Crystal & Space group & Theory & Result \\
\hline
Sc4Cu3Ag & P4/mmm, No. 123 & r2SCAN meta-GGA & bare Drude plasma energy 5.06 eV; minimum principal-axis bare plasma energy ħω_p,min 4.92 eV; lowest plasmon frequency 12.45 eV; quasi-static Q_LSPR (−ε_1/ε_2) at 633 nm 0.45; solar absorptance of an opaque sample 40 %; light transmittance τ_v of a 10 nm layer 53 % \\
Y3Ir2Si3 & Cmcm & r2SCAN meta-GGA & bare Drude plasma energy 2.21 eV; minimum principal-axis bare plasma energy ħω_p,min 1.78 eV; lowest plasmon frequency 17.32 eV; solar absorptance of an opaque sample 53 %; light transmittance τ_v of a 10 nm layer 32 %; width of the photon-energy range with hyperbolic dispersion 0.00 eV \\
ZrTaSi & Pnma, No. 62 & r2SCAN meta-GGA & bare Drude plasma energy 3.23 eV; minimum principal-axis bare plasma energy ħω_p,min 2.60 eV; lowest plasmon frequency 18.94 eV; solar absorptance of an opaque sample 46 %; light transmittance τ_v of a 10 nm layer 24 %; width of the photon-energy range with hyperbolic dispersion 0.00 eV \\
MgAg8Al2 & C2/m, No. 12 & r2SCAN meta-GGA & bare Drude plasma energy 7.09 eV; minimum principal-axis bare plasma energy ħω_p,min 6.60 eV; quasi-static Q_LSPR (−ε_1/ε_2) at 633 nm 1.5; solar absorptance of an opaque sample 21 %; light transmittance τ_v of a 10 nm layer 34 %; width of the photon-energy range with hyperbolic dispersion 0.00 eV \\
Ta2GaSb3 & P-4m2, No. 115 & r2SCAN meta-GGA & bare Drude plasma energy 2.10 eV; minimum principal-axis bare plasma energy ħω_p,min 1.79 eV; lowest plasmon frequency 18.22 eV; solar absorptance of an opaque sample 52 %; light transmittance τ_v of a 10 nm layer 22 %; width of the photon-energy range with hyperbolic dispersion 0.00 eV \\
Sc6Ru5Cu & Immm & r2SCAN meta-GGA & bare Drude plasma energy 5.36 eV; minimum principal-axis bare plasma energy ħω_p,min 5.29 eV; lowest plasmon frequency 11.58 eV; solar absorptance of an opaque sample 42 %; light transmittance τ_v of a 10 nm layer 34 %; width of the photon-energy range with hyperbolic dispersion 0.00 eV \\
Zr4ZnO2 & Cmcm, No. 63 & r2SCAN meta-GGA & bare Drude plasma energy 2.96 eV; minimum principal-axis bare plasma energy ħω_p,min 2.49 eV; lowest plasmon frequency 15.08 eV; quasi-static Q_LSPR (−ε_1/ε_2) at 633 nm 0.00; solar absorptance of an opaque sample 43 %; light transmittance τ_v of a 10 nm layer 25 % \\
Nd7Pt3 & P6_3mc, No. 186 & r2SCAN meta-GGA & bare Drude plasma energy 1.77 eV; minimum principal-axis bare plasma energy ħω_p,min 1.69 eV; lowest plasmon frequency 11.68 eV; quasi-static Q_LSPR (−ε_1/ε_2) at 633 nm 0.35; solar absorptance of an opaque sample 38 %; light transmittance τ_v of a 10 nm layer 26 % \\